## PrRuSi<sub>2</sub> (No. 11)
r2SCAN meta-GGA results
percent change of axes for 1 percent of volume (a): 0.25
percent change of axes for 1 percent of volume (b): 0.44
percent change of axes for 1 percent of volume (c): 0.31